| formula | space group | case | theory | remark | result |
|---|---|---|---|---|---|
| (111) pyrochlore gadolinium titanate surface | - | - | DFT (r2SCAN) | may be polar | γ_surf 1.4 J/m^2 |
| melt-quenched amorphous Si–Mg–O–N (35.7 at.% Si, 2.7 at.% Mg, 37 at.% O and 24.7 at.% N) | - | - | r²SCAN+rVV10 | a learned potential made the glass | average Z*(Mg) 2.07 e; average Z*(N) -2.10 e; average Z*(O) -1.78 e; average Z*(Si) 3.15 e |
| C14H15NO | Pc | - | r²SCAN+rVV10 | - | mh* (15° from a*) 4.6 m_e; hole effective mass along the b axis 7.1 m_e; hole band mass in a direction inclined at 15° to [001] 9.9 m_e |
| orthorhombic PdS2 | Pbca | (001) surface, ending in S over Pd | r²SCAN+rVV10 | - | out-of-plane displacement of outer sulfur atoms (positive away from the slab centre) 0.02 angstrom |
| BiCoLa3 | I4/mcm | - | r²SCAN+rVV10 | - | calculated band gap with SOC 0.00 eV |
| Au5GeSb4 | I4/mmm | 121Sb Mössbauer spectrum | DFT (r2SCAN) | - | average Mössbauer isomer shift (IS) referenced to InSb -1.87 mm/s |
| Cd2LaNaS2Te2 | R-3m | - | r²SCAN+rVV10 | - | elastic shear modulus 15 GPa; Young modulus 40 GPa |
| CuCrO2(1-102) covered by PtGe2(010) | - | - | r²SCAN+rVV10 | this method failed a lab check: work of separation | work of separation 1.44 J/m^2 |
| Ba3Ce2PaP6 | C2/m | - | r²SCAN+rVV10 | - | formation energy per atom -1.5 eV atom⁻¹ |
| (0001) B4Rh5 surface | P63/mmc | terminated by Rh over B | DFT (r2SCAN) | - | E_vac − EF 4.6 eV |
| (100) YZn12 surface | I4/mmm | terminated by a half-occupied layer of Zn over YZn4 | DFT (r2SCAN) | - | E_vac − EF 4.3 eV |
| CaAg2MnBr6 | R-3 | - | hybrid DFT (HSE06) | - | calculated direct gap Eg^dir 4.13 eV |
| CsI3Ni | P63/mmc | at T = 300 K | r²SCAN+U+rVV10 | - | phonon thermal conductivity in the a direction inside one 100 nm grain 0.32 W/m·K; grain-interior phonon thermal conductivity parallel to b at 100 nm grain size 0.32 W/m·K; intragranular κ_lat along the c axis (grain size 100 nm) 1.0 W/m·K |
| ClPtTe | P42/mmc | - | r²SCAN+rVV10 | - | imaginary part of the interband dielectric function at 0.5 eV 6.5; imaginary part of the interband dielectric function at 0.75 eV 2.8; imaginary part of the interband dielectric function at 1 eV 2.7; imaginary part of the interband dielectric function at 1.25 eV 1.7; imaginary part of the interband dielectric function at 1.5 eV 1.1; imaginary part of the interband dielectric function at 2 eV 1.5 |
| HfF4 | P21/c | at 600 K | DFT (r2SCAN) | - | frequency at 50% cumulative lattice thermal conductivity 59 1/cm; frequency at 90% cumulative lattice thermal conductivity 171 1/cm |
| Ca3Sb4Sr2 | P21/c | hole-type charge carriers | HSE06 with spin–orbit coupling | - | 900 K Seebeck coefficient when doped to 1e+18 carriers per cubic centimeter -105 uV/K; 900 K Seebeck coefficient when doped to 1e+19 carriers per cubic centimeter -12 uV/K; 900 K Seebeck coefficient when doped to 1e+20 carriers per cubic centimeter 249 uV/K; 900 K Seebeck coefficient when doped to 1e+21 carriers per cubic centimeter 113 uV/K |